MACE-MPA-0 (machine-learned potential) run on In2AlAsSb2 (F222, #22) finished: unit cell volume (Z = 4) = 604.2 Å³
MACE-MPA-0 (machine-learned potential) run on Heusler MgNi2Sn finished: unit cell volume = 234.4 Å³, number of formula units Z = 4
PBE+D3(BJ) run on Re4S3Se5 (P3m1) finished: unit cell volume (12 atoms) = 216.2 Å³
SevenNet-l3i5 (machine-learned potential) run on ordered Hf0.5Ti0.5Si2 (Pm, #6) finished: unit cell volume = 91.91 Å³, number of atoms in the cell = 6
r2SCAN+rVV10 run on Mg10Cd4SnTe16 (Imm2, #44) finished: unit cell volume (Z = 2) = 2112 Å³, volume per atom = 34.06 Å³
vdW-DF3-opt1 run on Rb2AgF3 (Immm) finished: unit cell volume = 226.7 Å³, number of formula units Z = 2
r2SCAN run on TiNi2B2C (I4/mmm, #139) finished: unit cell volume (Z = 2) = 114.5 Å³
PBE run on Zr6RuRhCu (I4cm) finished: unit cell volume = 707.0 Å³, number of formula units Z = 4
r2SCAN run on Mg2PtPd (Cmmm) finished: unit cell volume = 124.2 Å³, number of formula units Z = 2, volume per atom = 15.52 Å³
HSE06 run on LaZrNi2Ge2 (P-3m1, #164) finished: unit cell volume = 109.8 Å³, number of formula units Z = 1
RPBE run on zinc-blende CdSe (F-43m) finished: unit cell volume = 248.2 Å³, number of formula units Z = 4, volume per atom = 31.03 Å³
r2SCAN run on Ba3RaF8 (Pm-3m) finished: unit cell volume = 243.4 Å³, number of atoms in the cell = 12, volume per atom = 20.29 Å³